Task: estimate the r2SCAN+U result for Ca2Cu(AsO4)2·2H2O (P21/c).
Answer: Curie Weiss temperature 0.73 K

Q: What does r2SCAN give for CaMgNi₁₀ (No. 47)?
A: The net magnetic moment is 0.44 μB/atom.

Q: What does r2SCAN give for Na₂NpVO₆ (No. 12)?
A: The net magnetic moment is 0.00 μB/atom.

Task: estimate the r2SCAN with spin–orbit coupling result for holes in Cs₂PbCl₆ (No. 225).
Answer: Seebeck coefficient at 300 K (doping 1e+18 per cm³) 730 μV/K, Seebeck coefficient at 300 K (doping 1e+19 per cm³) 532 μV/K, Seebeck coefficient at 300 K (doping 1e+20 per cm³) 335 μV/K and Seebeck coefficient at 300 K (doping 1e+21 per cm³) 147 μV/K

Q: What does r2SCAN+U give for CrF₄ (No. 109)?
A: The mean Bader basin volume (Cr) is 6.5 Å³ and the mean Bader basin volume (F) is 13.3 Å³.

Task: estimate the r2SCAN result for Sc₆Sn₂ON (No. 225).
Answer: field gradient Vzz (Sc) -5.21 ×10²¹ V/m², field gradient's asymmetry (Sc) 0.00, quadrupole coupling size (Sc) 27.7 MHz, highest NQR line (Sc) 5.94 MHz, field gradient Vzz (Sn) 0.00 ×10²¹ V/m² and field gradient Vzz (O) 0.00 ×10²¹ V/m²

Task: estimate the r2SCAN result for CaFe₂Ge₂ (No. 12).
Answer: nearest neighbours (Fe–Ge) 2.44 Å and nearest neighbours (Ca–Ge) 3.07 Å

Task: estimate the r2SCAN+rVV10 result for SrEr2Se4 (Pnma).
Answer: electron mass (along b) 0.26 m_e, electron mass (along c) 0.65 m_e and electron mass (along a) 1.0 m_e

Q: What does r2SCAN give for LuNi₄P₂ (No. 136)?
A: The permittivity at 633 nm (ε1) is -3.7 and the permittivity at 633 nm (ε2) is 14.

Task: estimate the r2SCAN result for IrPtZnAl (P4mm).
Answer: width of hyperbolic range 0.00 eV and mean interband ε2 from 800 to 2500 nm 33

Q: What does r2SCAN give for La₃Pd₂Ge₃ (No. 63)?
A: The resistivity times mean free path along worst axis is 92.9 ×10⁻¹⁶ Ω m².

Q: What does r2SCAN shifted to the HSE06 gap give for KSbBrF3 (P-1)?
A: The refractive index at 589 nm (at 52° from a) is 1.70, the refractive index at 589 nm (at 35° from b) is 1.87 and the refractive index at 589 nm (at 40° from a) is 1.91.